{"formula": "orthorhombic SnIrZr", "sg": "#62", "case": "element: Sn", "xc": "a learned potential, harmonic, at constant volume, on a structure that the potential relaxed and DFT didn't", "MLIP harmonic C_V(298 K) [J/(mol K)]": 71.7}
{"formula": "tetragonal Sn₂Cu₄Ca", "sg": "#140", "case": "element: Ca", "xc": "a learned potential, harmonic, at constant volume, on a structure that the potential relaxed and DFT didn't", "MLIP harmonic C_V(298 K) [J/(mol K)]": 167.3}
{"formula": "trigonal U₃Ce₄O₁₂", "sg": "#164", "xc": "PET-OMat, harmonic, at constant volume, on a structure that the potential relaxed and DFT didn't", "MLIP harmonic C_V(298 K) [J/(mol K)]": 412}
{"formula": "LaPtH5", "sg": "P21", "xc": "PET-OMat, harmonic, at constant volume, on a structure that the potential relaxed and DFT didn't", "MLIP harmonic C_V(298 K) [J/(mol K)]": 88.2}